Computed values

Formula  Symmetry  Theory  Result
Ir2BaSi2  I4/mmm, No. 139  DFT-PBEsol  conventional cell volume (10 atoms) 195.6 Å³
Ga2InIr3  P-3m1, No. 164  DFT-r2SCAN  unit cell volume (Z = 1) 89.70 Å³; volume per atom 14.95 Å³
Pd3NiSe8  C2/m, No. 12  r2SCAN+rVV10  unit cell volume (24 atoms) 466.1 Å³
GaInGe2Te6  P312, No. 149  r2SCAN+D3(BJ)  cell volume V 309.6 Å³; number of atoms in the cell 10